DFT results

1. MnV2TeO7 [#2]: r2SCAN+U average on-site IFC (Mn) 142 N/m, average on-site IFC (V) 499 N/m, average on-site IFC (Te) 424 N/m, average on-site IFC (O) 227 N/m
2. CuAl5Te8 [#5]: r2SCAN+rVV10 average on-site IFC (Cu) 65 N/m, average on-site IFC (Al) 133 N/m, average on-site IFC (Te) 115 N/m
3. VO(AsO4) [#14]: r2SCAN+rVV10 average on-site IFC (V) 602 N/m, average on-site IFC (As) 728 N/m, average on-site IFC (O) 290 N/m
4. Ca(H2SO4)2(HSO4)2 [#2]: r2SCAN+rVV10 average on-site IFC (Ca) 146 N/m, average on-site IFC (H) 206 N/m, average on-site IFC (S) 1296 N/m, average on-site IFC (O) 431 N/m
5. NiTi3S6 [R-3]: r²SCAN average on-site IFC (Ni) 66 N/m, average on-site IFC (Ti) 131 N/m, average on-site IFC (S) 145 N/m
6. Pt2AlCrO8 [#71]: r²SCAN average on-site IFC (Pt) 767 N/m, average on-site IFC (Al) 239 N/m, average on-site IFC (Cr) 341 N/m, average on-site IFC (O) 280 N/m
7. CsBi2CuS4 [#36]: r2SCAN+rVV10 average on-site IFC (Cs) 39 N/m, average on-site IFC (Bi) 87 N/m, average on-site IFC (Cu) 59 N/m, average on-site IFC (S) 81 N/m
8. Mg4HgS5 [#160]: r²SCAN average on-site IFC (Mg) 110 N/m, average on-site IFC (Hg) 78 N/m, average on-site IFC (S) 122 N/m
9. U4FeGa12 [#229]: r²SCAN average on-site IFC (U) 184 N/m, average on-site IFC (Fe) 148 N/m, average on-site IFC (Ga) 91 N/m
10. alpha-AgSbS2 [#15]: r²SCAN average on-site IFC (Ag) 57 N/m, average on-site IFC (Sb) 138 N/m, average on-site IFC (S) 109 N/m
11. YCuZnP2 [#156]: r²SCAN average on-site IFC (Y) 127 N/m, average on-site IFC (Cu) 57 N/m, average on-site IFC (Zn) 91 N/m, average on-site IFC (P) 152 N/m
12. corundum-type Tm2S3: r²SCAN average on-site IFC (Tm) 138 N/m, average on-site IFC (S) 113 N/m
13. HgCdS2 [R3m]: r2SCAN+rVV10 average on-site IFC (Hg) 70 N/m, average on-site IFC (Cd) 97 N/m, average on-site IFC (S) 120 N/m
14. Sr5Bi2O2 [#123]: r2SCAN+rVV10 average on-site IFC (Sr) 80 N/m, average on-site IFC (Bi) 70 N/m, average on-site IFC (O) 84 N/m
15. TmAgTe2 [#164]: r2SCAN+rVV10 average on-site IFC (Ag) 23 N/m, average on-site IFC (Tm) 99 N/m, average on-site IFC (Te) 88 N/m
16. K6MgBr8 [#225]: r2SCAN+rVV10 average on-site IFC (K) 33 N/m, average on-site IFC (Mg) 59 N/m, average on-site IFC (Br) 40 N/m
17. LiMnO2 [#59]: r2SCAN+U average on-site IFC (Li) 47 N/m, average on-site IFC (Mn) 342 N/m, average on-site IFC (O) 194 N/m
18. HfPdAs [#189]: r²SCAN average on-site IFC (Hf) 117 N/m, average on-site IFC (Pd) 102 N/m, average on-site IFC (As) 162 N/m
19. K3ZnH5 [#140]: r²SCAN average on-site IFC (K) 30 N/m, average on-site IFC (Zn) 173 N/m, average on-site IFC (H) 52 N/m
20. Au2Ga2Se3S [#5]: r²SCAN average on-site IFC (Au) 94 N/m, average on-site IFC (Ga) 139 N/m, average on-site IFC (Se) 132 N/m, average on-site IFC (S) 157 N/m
21. Cd2GeSiP4 [I-4]: r²SCAN average on-site IFC (Cd) 96 N/m, average on-site IFC (Ge) 206 N/m, average on-site IFC (Si) 234 N/m, average on-site IFC (P) 184 N/m
22. Pt2SnS6 [#12]: r2SCAN+rVV10 average on-site IFC (Pt) 363 N/m, average on-site IFC (Sn) 193 N/m, average on-site IFC (S) 163 N/m
23. KLi3B4O8 [#148]: r²SCAN average on-site IFC (K) 54 N/m, average on-site IFC (Li) 72 N/m, average on-site IFC (B) 592 N/m, average on-site IFC (O) 392 N/m
24. Zn3In2Se6 [#146]: r2SCAN+rVV10 average on-site IFC (Zn) 95 N/m, average on-site IFC (In) 147 N/m, average on-site IFC (Se) 127 N/m